Computed values

Compound & Space group & Case & Method & Median free path of the heat carriers [nm] & v$_{median}$ of heat-carrying phonons [km/s] & Median heat-carrier lifetime [ps] \\
\hline
Ba$_{3}$Ga$_{2}$N$_{4}$ & Pnna, No. 52 & at 600 kelvin & DFT (r2SCAN) & 3.6 & 2.0 & 2.1 \\